DFT results

1. Au2CdZn (space group P4/mmm): LDA unit cell volume 65.32 Å³, number of formula units Z 1
2. AgCuHgSiSe4 (space group I-4): r²SCAN unit-cell volume 385.0 Å³, number of atoms in the cell 16
3. YC$_2$ (yttrium dicarbide) (space group P6/mmm, #191): LDA conventional cell volume (3 atoms) 28.15 Å³
4. TiGe (titanium germanide) (space group F-43m, #216): PBE cell volume 199.5 Å³, number of formula units Z 4